BeCdZn2S4 (space group I-42m) was studied in PET-OMat-S (machine-learned potential), where its softest optical mode frequency at q = 0 (negative if unstable) equals 79.75 1/cm.
Within SCAN, RbAlS2 (space group Ama2) is found to have a computed band-gap energy of 3.7 eV.
Si3Ge(110) [diamond structure (100)] on top of InPO4(011) was studied in r2SCAN+rVV10 with HSE06 band edges, where its valence-band offset (film minus the substrate) equals 3.51 eV and its conduction-band offset (film minus the substrate) equals -0.19 eV.
Within r2SCAN meta-GGA, CaCuCrS3 (space group P21/m) is found to have a computed volume deformation potential of the minimum direct band gap of -0.52 eV, a fractional change in magnetic moment per fractional change in volume of 0.30 and a hydrostatic bulk modulus of 68.5 GPa.
In2GaCrBr6 (space group R-3) was studied in r2SCAN+U+rVV10, where its E above hull equals 93 meV per atom and its calculated density equals 4.59 g cm⁻³.
K3Pb2PaO6 (space group P-3m1) was studied in r2SCAN + spin-orbit coupling, where its spin splitting of the valence band equals 0.00 meV, its valence-band spin-splitting coefficient α equals 0.00 eV Å, its energy separation of the spin-split conduction bands equals 0.00 meV and its conduction-band spin-splitting coefficient α equals 0.00 eV Å.
melt-quenched amorphous Ag–Sb–Se (5 at.% Ag, 39 at.% Sb and 56 at.% Se) was studied in r2SCAN+rVV10 (remark: a learned potential made the glass), where its harmonic vibrational heat capacity per unit mass at 500 K equals 0.254 J g⁻¹ K⁻¹ and its harmonic vibrational heat capacity per unit mass at 600 K equals 0.255 J g⁻¹ K⁻¹.
Within r2SCAN meta-GGA, Mg2SbN (space group R-3m) is found to have an antimony 5s occupation number per atom of 1.9, a DOS-weighted average of E − E_F over occupied Sb 5s states of -8.99 eV, an antimony 5p occupation number per atom of 3.7, a DOS-weighted average of E − E_F over occupied Sb 5p states of -2.77 eV, a nitrogen 2p occupation number per atom of 5.1 and a DOS-weighted average of E − E_F over occupied N 2p states of -2.29 eV.
orthorhombic CuFe2S3 was studied in optB88-vdW, where its heat of formation equals -0.4 eV/atom.
Ag(BF4)3 (space group R3c) was studied in r2SCAN meta-GGA, where its linear pressure coefficient of E_g equals 82.0 meV/GPa, its computed slope of E_g versus the natural logarithm of volume equals -1.05 eV, its computed volume deformation potential of the minimum direct band gap equals -1.04 eV, its fractional change in magnetic moment per fractional change in volume equals 0.02 and its hydrostatic bulk modulus equals 12.8 GPa.
monoclinic gadolinium tungstate was studied in r2SCAN meta-GGA, where its conduction-band density-of-states effective mass equals 1.4 m_e, its effective conduction band density of states (300 K) equals 4.2e+19 cm^-3, its energy separation to the next conduction band of the same spin equals 0.06 eV, its E_CBM(opposite spin) − E_CBM equals 0.10 eV, its effective hole mass equals 6.2 m_e and its density-of-states mass m_d* for holes equals 7.3 m_e.
A sheet of CdI2 (space group P-3m1) (1 layer) was studied in rVV10, where its cleavage energy E_cl equals 0.3 J/m2.
Within r2SCAN meta-GGA, Ca5Au4 (space group P21/c) is found to have a CIELAB lightness L* of 88, an a* value of -5, a CIELAB b* of 10 and a C* of 11.
Mo3Al2GeSi3 (space group C2) was studied in r2SCAN meta-GGA, where its electric field gradient (EFG) V_zz at aluminum nuclei equals -1.64 ×10²¹ V/m², its η of the EFG at Al equals 0.15, its modulus of the aluminum nuclear quadrupole coupling e²Qq/h equals 5.82 MHz, its highest zero-field quadrupole resonance frequency of the Al nuclei equals 1.74 MHz, its electric field gradient (EFG) V_zz at germanium nuclei equals -8.32 ×10²¹ V/m² and its η of the EFG at Ge equals 0.47.
Within DFT (PBEsol), scheelite-type yttrium vanadate is found to have a Voigt–Reuss–Hill shear modulus of 60.68 GPa, a Hill Young's modulus E_H of 160.9 GPa, an energy difference ΔE with respect to the I41/amd phase of 25.16 meV per atom, a Poisson's ratio (Voigt–Reuss–Hill average) of 0.326 and a longitudinal wave speed c_L in a polycrystal of 6.957 km/s. Experiment gives YVO4 (I41/amd) a Young's modulus of 133 GPa and a Poisson's ratio of 0.33 (single crystal, Nd-doped).
NaTlBi4 (space group Pmmm) was studied in r2SCAN+rVV10, where its cell volume per atom equals 31 A^3/atom.